DFT results

DFT-r2SCAN run on hexagonal La₂Ni₂SbP [P-6m2] finished: Sb NQCC (absolute value) = 13.9 MHz, highest Sb NQR frequency = 4.18 MHz, Vzz at the P nucleus = -3.64 ×10²¹ V/m², asymmetry parameter η of the P EFG tensor = 0.00
r2SCAN+U run on monoclinic Na₂MoF₅ [C2/c] finished: Mo NQCC (absolute value) = 5.20 MHz, highest Mo NQR frequency = 1.53 MHz
DFT-r2SCAN run on Hf3Pd3Al2 [P63/mcm] finished: Pd NQCC (absolute value) = 21.7 MHz, highest Pd NQR frequency = 6.13 MHz, Vzz at the Al nucleus = -0.12 ×10²¹ V/m², asymmetry parameter η of the Al EFG tensor = 0.00, Al NQCC (absolute value) = 0.420 MHz, highest Al NQR frequency = 0.126 MHz
DFT-r2SCAN run on tetragonal HfPd₉In₂ [P4/mmm] finished: In NQCC (absolute value) = 16.4 MHz, highest In NQR frequency = 2.73 MHz
DFT-r2SCAN run on hexagonal BaZnSn [P-6m2] finished: Zn NQCC (absolute value) = 27.2 MHz, highest Zn NQR frequency = 8.15 MHz, Vzz at the Sn nucleus = -4.83 ×10²¹ V/m², asymmetry parameter η of the Sn EFG tensor = 0.00
DFT-r2SCAN run on monoclinic ScRuGa₂ [P2₁/m] finished: Ru NQCC (absolute value) = 50.9 MHz, highest Ru NQR frequency = 15.2 MHz, Vzz at the Ga nucleus = -6.54 ×10²¹ V/m², asymmetry parameter η of the Ga EFG tensor = 0.87, Ga NQCC (absolute value) = 27.0 MHz, highest Ga NQR frequency = 15.1 MHz
DFT-r2SCAN run on SrCaPd10 [Pmmm] finished: Ca NQCC (absolute value) = 2.62 MHz, highest Ca NQR frequency = 0.561 MHz
DFT-r2SCAN run on tetragonal MgNi₂RhN [P4/mmm] finished: N NQCC (absolute value) = 0.365 MHz, highest N NQR frequency = 0.274 MHz
r2SCAN+rVV10 run on triclinic C₆H₁₃Cl₂NO₂PtS [P-1] finished: S NQCC (absolute value) = 14.6 MHz, highest S NQR frequency = 7.89 MHz
DFT-r2SCAN run on orthorhombic RbLiNp₂S₄ [Cmcm] finished: Li NQCC (absolute value) = 0.067 MHz, highest Li NQR frequency = 0.033 MHz
DFT-r2SCAN run on ScZr2Sn [P4/mmm] finished: Zr NQCC (absolute value) = 19.7 MHz, highest Zr NQR frequency = 5.64 MHz, Vzz at the Sn nucleus = -1.25 ×10²¹ V/m², asymmetry parameter η of the Sn EFG tensor = 0.00
DFT-r2SCAN run on Sc2Zr2CBi2 [I4/mmm] finished: Zr NQCC (absolute value) = 114 MHz, highest Zr NQR frequency = 34.1 MHz, Vzz at the C nucleus = 1.14 ×10²¹ V/m², asymmetry parameter η of the C EFG tensor = 0.00, Vzz at the Bi nucleus = -9.34 ×10²¹ V/m², asymmetry parameter η of the Bi EFG tensor = 0.00